## YIrGe (space group Pnma)
r²SCAN results
volume of the unit cell: 224.0 Å³
number of formula units Z: 4

## HfNbGe (space group I4/mmm)
r²SCAN results
volume of the unit cell (Z = 4): 218.9 Å³

## normal spinel magnesium orthostannate
PBE+D3(BJ) results
volume of the unit cell: 636.5 Å³
number of atoms in the cell: 56
volume per atom: 11.37 Å³

## HfVO₄ (space group Imma)
r²SCAN results
volume of the unit cell (Z = 4): 286.6 Å³

## MgRuPdIn (space group F-43m)
PBEsol results
volume of the unit cell: 252.1 Å³
number of atoms in the cell: 16
volume per atom: 15.75 Å³

## TaMoN2 (space group P-3m1)
PBE results
volume of the unit cell: 41.89 Å³
number of formula units Z: 1
volume per atom: 10.47 Å³

## CuAu-ordered AlGaN₂ (space group P-4m2)
SevenNet-0 (machine-learned potential) results
volume of the unit cell: 44.69 Å³
number of formula units Z: 1

## CrRh2Te4 (space group C2/m)
PBEsol results
volume of the unit cell (14 atoms): 303.6 Å³

## Zn₆SeTe₃S₂ (space group C2)
PBEsol results
volume of the unit cell (24 atoms): 473.1 Å³

## Hf₄AlPb (space group I422)
MACE-MPA-0 (machine-learned potential) results
volume of the unit cell (12 atoms): 259.9 Å³

## Lu₂Zr₂S₇ (space group Fd-3m)
MS0 results
volume of the unit cell (Z = 8): 2025 Å³

## Cs2Cd2AsBi (space group P4mm)
PET-OMAD-S (machine-learned potential) results
volume of the unit cell: 202.5 Å³
number of atoms in the cell: 6
volume per atom: 33.75 Å³

## Tl₃AlGa₂Se₅Te (space group Cm)
r2SCAN+D3(BJ) results
volume of the unit cell (Z = 2): 687.3 Å³

## AuCdAs (space group P3m1)
HSE06 results
remark: doubtful: it relaxed to a cell whose proportions differ from the given one's by over 8%
volume of the unit cell: 64.51 Å³
number of atoms in the cell: 3

## InAl₃BP₅ (space group Cm)
r²SCAN results
volume of the unit cell (20 atoms): 387.9 Å³

## Pb₃SSeTe (space group P3m1)
LDA results
volume of the unit cell: 168.3 Å³
number of atoms in the cell: 6
volume per atom: 28.04 Å³

## Bi₄SiTe₇ (space group P-3m1)
r2SCAN+D4 results
volume of the unit cell (12 atoms): 404.3 Å³

## TlBaCeBr6 (space group P-31c)
r2SCAN+U results
volume of the unit cell (18 atoms): 755.3 Å³

## BaAuIn₃ (space group I4mm)
PBEsol results
volume of the unit cell: 270.0 Å³
number of atoms in the cell: 10
volume per atom: 27.00 Å³

## Sr2RuSnO6 (space group Fm-3m)
r²SCAN results
volume of the unit cell (40 atoms): 515.0 Å³

## CeFeCoGe2 (space group I-4m2)
PBEsol results
volume of the unit cell (Z = 2): 157.3 Å³

## La₃Eu₄Rh₄Te₅ (space group R-3m)
PBE results
volume of the unit cell (hexagonal axes): 1425 Å³
number of atoms in the cell: 48

## LiEuOTe (space group P4/nmm)
r²SCAN results
volume of the unit cell (8 atoms): 166.9 Å³
volume per atom: 20.86 Å³

## RbTbS2 (space group R-3m)
r²SCAN results
volume of the unit cell (hexagonal axes): 331.2 Å³
number of atoms in the cell: 12